Calculated properties

[r²SCAN] Ga2(HPO3)3·4H2O [P2_1, monoclinic]: unit cell volume = 583.5 Å³, number of formula units Z = 2
[r2SCAN+rVV10] Na2TcI6 [C2/m]: unit cell volume = 651.2 Å³, number of formula units Z = 2
[r²SCAN] BaTl2O4 [Fd-3m, cubic]: unit cell volume = 985.6 Å³, number of atoms in the cell = 56, volume per atom = 17.60 Å³
[GGA-PBEsol] In3GaP2As2 [P3m1]: unit cell volume = 203.2 Å³, number of formula units Z = 1, volume per atom = 25.40 Å³